With DFT-r2SCAN, we obtain for monoclinic Cu$_2$CdGeSe$_3$S (Cm) a shortest Cu–S bond length of 2.27 Å, a shortest Ge–S bond length of 2.28 Å, a shortest Ge–Se bond length of 2.39 Å and a shortest Cd–S bond length of 2.57 Å. With DFT-r2SCAN, we obtain for orthorhombic Ba$_3$Ca$_3$Ag$_4$ (Amm2) a nearest-neighbour Ag–Ag distance of 2.86 Å, a shortest Ca–Ag bond length of 3.21 Å and a shortest Ba–Ag bond length of 3.48 Å. With r2SCAN+U+rVV10, we obtain for monoclinic NaLiCoCl$_4$ (C2) a shortest Co–Cl bond length of 2.29 Å, a shortest Li–Cl bond length of 2.39 Å and a shortest Na–Cl bond length of 2.69 Å. With r2SCAN+rVV10, we obtain for rhombohedral Sb$_3$Se$_2$ (R$\bar{3}$m) a nearest-neighbour Sb–Sb distance of 2.86 Å and a shortest Sb–Se bond length of 2.87 Å. With r2SCAN+U+rVV10, we obtain for trigonal RbCaMn$_2$Cl$_8$ (P$\bar{3}$) a shortest Mn–Cl bond length of 2.25 Å, a shortest Ca–Cl bond length of 2.71 Å and a shortest Rb–Cl bond length of 3.59 Å. With DFT-r2SCAN, we obtain for monoclinic Ag$_2$In$_3$Sn$_4$ (C2/m) a shortest Ag–Sn bond length of 2.80 Å, a shortest Ag–In bond length of 2.97 Å and a shortest In–Sn bond length of 3.09 Å. Calculations on tetragonal Fr$_2$BaAm$_2$O$_7$ (I4/mmm) with DFT-r2SCAN yield a shortest Am–O bond length of 1.96 Å, a shortest Ba–O bond length of 2.94 Å and a shortest Fr–O bond length of 3.13 Å. With DFT-r2SCAN, we obtain for La5Sn2Si2 (Cmce) a nearest-neighbour Si–Si distance of 2.54 Å, a shortest La–Si bond length of 3.24 Å and a shortest La–Sn bond length of 3.29 Å. With DFT-r2SCAN, we obtain for orthorhombic Ce$_3$Rh$_2$Si$_2$ (Pbcm) a shortest Rh–Si bond length of 2.50 Å, a shortest Ce–Rh bond length of 2.87 Å and a shortest Ce–Si bond length of 3.02 Å. With r2SCAN+rVV10, we obtain for rhombohedral Tl$_3$Sc$_3$NpSe$_8$ (R$\bar{3}$m) a shortest Sc–Se bond length of 2.72 Å, a shortest Np–Se bond length of 2.82 Å and a shortest Tl–Se bond length of 3.27 Å. With DFT-r2SCAN, we obtain for MgPd3Zn2 (P4/mmm) a shortest Pd–Zn bond length of 2.62 Å and a shortest Mg–Pd bond length of 2.76 Å. Calculations on monoclinic SrRhP (P2$_1$/c) with DFT-r2SCAN yield a shortest Rh–P bond length of 2.27 Å and a shortest Sr–Rh bond length of 3.08 Å. Calculations on C12H20N4O12P4 (P-1) with r2SCAN+rVV10 yield a shortest H–N bond length of 1.04 Å, a shortest C–H bond length of 1.08 Å, a nearest-neighbour C–C distance of 1.38 Å and a shortest P–O bond length of 1.48 Å. With DFT-r2SCAN, we obtain for orthorhombic La$_2$YbNiPt$_2$Pb$_3$ (Amm2) a shortest Ni–Pb bond length of 2.76 Å, a shortest Pt–Pb bond length of 2.97 Å, a shortest Yb–Pt bond length of 3.09 Å and a shortest La–Pt bond length of 3.10 Å. With DFT-r2SCAN, we obtain for orthorhombic Pd$_8$Zn$_2$Si (Immm) a shortest Pd–Si bond length of 2.34 Å, a shortest Pd–Zn bond length of 2.65 Å and a nearest-neighbour Pd–Pd distance of 2.70 Å. With r2SCAN+U, we obtain for tetragonal BaFe$_2$CmO$_5$ (P4/mmm) a shortest Fe–O bond length of 2.00 Å, a Cm–O nearest-neighbor distance of 2.48 Å and a shortest Ba–O bond length of 2.81 Å. With DFT-r2SCAN, we obtain for HfNb5 (Cmmm) a nearest-neighbour Nb–Nb distance of 2.80 Å and a shortest Hf–Nb bond length of 2.93 Å.